First-principles data

- Nb₆Mg₃O₁₁ (P3̄m1, trigonal): r2SCAN meta-GGA cell volume 236.6 Å³, number of atoms in the cell 20
- Ir₅Hf₂Si₃ (Cmc2₁, orthorhombic): r2SCAN meta-GGA cell volume (Z = 4) 598.4 Å³
- Pb₄S₃Te (C2/m, monoclinic): GGA-PBEsol cell volume 439.3 Å³, number of formula units Z 2
- Ir₂Nd₂BaH₁₂Te (P3̄m1, trigonal): r2SCAN meta-GGA cell volume 231.5 Å³, number of atoms in the cell 18
- A15 V₃Si (Pm3̄n, cubic): r2SCAN meta-GGA cell volume 102.3 Å³, number of formula units Z 2
- Ni₇Er₃B₂ (P6₃/mmc, hexagonal): r2SCAN meta-GGA cell volume (Z = 2) 306.0 Å³
- SrCaS4 (P2/c): GGA-PBEsol cell volume 285.0 Å³, number of formula units Z 2, volume per atom 23.75 Å³
- PoCl₆F₂ (P1̄, triclinic): r2SCAN+rVV10 cell volume 218.0 Å³, number of formula units Z 1, volume per atom 24.22 Å³
- CoK₃Br₅ (I4/mcm, tetragonal): r2SCAN+U+rVV10 cell volume (Z = 4) 1117 Å³
- WSi2C3 (I-4m2): PET-OMat-S (machine-learned potential) cell volume (Z = 2) 136.4 Å³
- beryllonite (BeNaPO₄): BLYP cell volume (Z = 12) 955.1 Å³
- YCu₄Rh₃S₈O₃₂ (C2/m, monoclinic): HSE06 hybrid DFT cell volume (Z = 2) 1340 Å³